DFT results

MgCrN2 [R-3m], double counting: following, bands: pbesol, kelvin: 600 by PBEsol+DMFT at 600 K => magnetic-ion character at the poorer band edge in DMFT, set to 0 if gapless or if a wide band determines the gap 0.00 %
TiNbFe$_2$ [Fm$\bar{3}$m, no. 225], double counting: fixed, bands: pbesol, kelvin: 600 by PBEsol+DMFT at 600 K with a fixed double counting => magnetic-ion character at the poorer band edge in DMFT, set to 0 if gapless or if a wide band determines the gap 0.00 %
Pd3TiS4 [Pm-3n], double counting: fixed, bands: pbesol, kelvin: 600 by PBEsol+DMFT at 600 K with a fixed double counting => magnetic-ion character at the poorer band edge in DMFT, set to 0 if gapless or if a wide band determines the gap 0.00 %
L12 CoPt$_3$, j: 0.44, double counting: fixed, bands: pbesol, kelvin: 600 by PBEsol+DMFT at 600 K with J = 0.44 eV and a fixed double counting => magnetic-ion character at the poorer band edge in DMFT, set to 0 if gapless or if a wide band determines the gap 0.00 %